Ge2Si (P-3m1), (10-10) surface, 6.8 Å film, hydrogen-capped | HSE06 hybrid DFT | distance between the film's outermost nuclei other than H 5.700 Å | shortest distance between two atoms other than H 2.347 Å